* zirconium dihydride (112) (I4/mmm) covered by tin(100) (I4_1/amd), coincidence cell 4: r²SCAN+rVV10 work of interfacial separation 1.78 J m⁻², minimum interfacial distance 2.57 Å, contact potential difference Φ(Sn) − Φ(ZrH2) 0.924 eV
* Ag2SiTe3 (C2/c): HISS theoretical band gap 0.9 eV
* MoReS4 (Cm), free-standing 2D crystal, layer count 2: r²SCAN+D3(BJ) cleavage energy 0.5 J m⁻²
* HfSiO4 (I4_1/amd), P-on-Si substitution paired with a La-on-Hf substitution: r²SCAN relative energy of the most stable configuration found at 4.65 Å separation (q = 0, closest pair set to zero) 0.29 eV
* BaCuAuP (P4/nmm): r²SCAN Ba 5p electron count per atom (filled states) 6.0, mean energy of the filled barium 5p states measured from the Fermi level -13.58 eV, Cu 3d electron count per atom (filled states) 9.7, mean energy of the filled copper 3d states measured from the Fermi level -3.07 eV, Au 5d electron count per atom (filled states) 9.8, mean energy of the filled gold 5d states measured from the Fermi level -4.32 eV
* MoN2 (P-6m2), hole transport: HSE06 + spin-orbit coupling Seebeck coefficient at 600 K and a carrier concentration of 1e+18 cm⁻³ 468 uV/K, Seebeck coefficient at 600 K and a carrier concentration of 1e+19 cm⁻³ 277 uV/K, Seebeck coefficient at 600 K and a carrier concentration of 1e+20 cm⁻³ 128 uV/K
* NASICON-type Li3Fe2(PO4)3: r²SCAN+U specific heat cv at 298 K 0.787 J g⁻¹ K⁻¹
* In4SnTe4 (Pa-3): GGA-PBEsol softest optical mode frequency at q = 0 (negative if unstable) 23.21 cm-1
* BaSr2Pt9 (R-3m): r²SCAN interband imaginary permittivity ε″ at 0.5 eV 58, interband imaginary permittivity ε″ at 0.75 eV 44, interband imaginary permittivity ε″ at 1 eV 39, interband imaginary permittivity ε″ at 1.25 eV 36, interband imaginary permittivity ε″ at 1.5 eV 34, interband imaginary permittivity ε″ at 2 eV 25
* Ca3Al2TiO8 (P2_1): HSE theoretical direct band gap 4.79 eV, theoretical fundamental gap including spin–orbit effects 4.79 eV
* Ba4Zr3O10 (I4/mmm), native O interstitial: r²SCAN with HSE06 band edges (remark: further charges may be stable) charge-state transition level (2+/0) under the CBM 4.59 eV, charge-state transition level (0/2-) referenced to the VBM 2.43 eV, charge-state transition level (0/2-) under the CBM 2.26 eV
* Nb2Co3Cu (R-3m): HSE C33 406.0 GPa, C44 90.29 GPa, ν (Hill average) 0.294, longitudinal wave speed cL in a polycrystal 6.293 km s⁻¹, transverse wave speed cT in a polycrystalline solid 3.401 km s⁻¹, θD from elastic constants 485.4 K
* HfRhPdZn (I-4m2): HSE softest optical mode frequency at q = 0 (negative if unstable) 128.5 cm-1
* PaCo3P (I4mm): r²SCAN avg. Im ε_inter for λ from 800 to 2500 nm 41
* Pd4AlSi (Pnma): r²SCAN CIELAB lightness 78, a* -2, b* 4, colour coordinate C* (CIELAB) 5
* S dissolved in Cu: r²SCAN concentration coefficient of the stacking fault energy (SFE) -9.197 mJ/m² per at.%, SFE of the pure metal 51.074 mJ/m², misfit volume ΔV 3.911 Å^3
* CuAu-ordered GaAlN2, conduction electrons: r²SCAN + spin-orbit coupling Seebeck coefficient at 600 K and a carrier concentration of 1e+18 cm⁻³ -415 uV/K, Seebeck coefficient at 600 K and a carrier concentration of 1e+19 cm⁻³ -224 uV/K, Seebeck coefficient at 600 K and a carrier concentration of 1e+20 cm⁻³ -79 uV/K
* Rb6I3Br2Cl (C2/m): r²SCAN+rVV10 density of states effective mass for electrons 0.37 mₑ, conduction-band effective DOS at 300 K 5.7e+18 per cm³, energy difference between the first and second conduction bands 0.98 eV, hole effective mass mh* 4.1 mₑ, density of states effective mass of holes 5.7 mₑ, Nv at 300 K 3.4e+20 per cm³
* Sc4IrAg3 (P4/mmm): r²SCAN volume-normalized absorption cross section of a small nanosphere in water (400–700 nm) 25 μm²/μm³, volume-normalized absorption cross section of a small nanosphere in water (700–1350 nm) 9.5 μm²/μm³
* vanadium/gallium arsenide (100): r²SCAN interfacial energy 0.21 J m⁻²
* VCrCoIr (Pmmm): r²SCAN elastic stiffness constant C44 127 GPa, elastic stiffness constant C55 152 GPa, elastic stiffness constant C66 145 GPa
* Ca0.75La0.25VO3 (Pnma), random alloy: r²SCAN+U mean magnitude of ms(V) inside atomic spheres 0.94 μB
* SeO2 (P4_2/mbc): HSE theoretical band gap 5.1 eV
* Sr4Zr3TiO12 (P-1), Sr vacancy, 2i position, fractional coordinates 0.0, 0.48, 0.74: r²SCAN with HSE06 band edges (remark: further charges may be stable) charge-state transition level (2+/0) referenced to the VBM 0.51 eV, charge-state transition level (2+/0) under the CBM 3.72 eV, charge-state transition level (0/2-) referenced to the VBM 0.93 eV, charge-state transition level (0/2-) under the CBM 3.31 eV
* HfTi2Se4 (C2/m): r²SCAN average partial charge on hafnium by Bader partitioning 1.87 e, average partial charge on titanium by Bader partitioning 1.43 e, average partial charge on selenium by Bader partitioning -1.18 e
* CaAu3Ga2 (P6_3/mmc): r²SCAN plasma frequency ωp 6.30 eV, Fermi-surface rms average of vF 10.2 ×10⁵ m/s, product of resistivity and mean free path 13.0 ×10⁻¹⁶ Ω m², minimum plasma frequency 5.37 eV, largest intraband plasma frequency 6.72 eV, best-axis ρλ 11.7 ×10⁻¹⁶ Ω m²
* YScO2(O2) (Cm): HSE theoretical band gap 5.5 eV
* MgFeRu (Imma): r²SCAN formation enthalpy 0.1 eV/atom
* Mg16Al12Sn (Cm): r²SCAN average partial charge on magnesium by Bader partitioning 1.38 e, average partial charge on aluminum by Bader partitioning -1.68 e, average partial charge on tin by Bader partitioning -1.89 e
* ZrGe4O10 (P-1): r²SCAN theoretical band gap 2.7 eV
* Zr3NbS8 (R-3m): HSE density of electronic states g(E) within roughly 0.4 eV on either side of the Fermi level 0.292 states/eV per atom
* BaLaCuTeS2 (Cmcm): r²SCAN and r²SCAN+rVV10 ε_inf 6.08, ionic contribution to the dielectric constant 7.13, real part of the refractive index 2.47, Δn 0.249, reflectance in the transparent region below the gap 0.179, high-frequency polarizability α∞ 26.3 Å³ per formula unit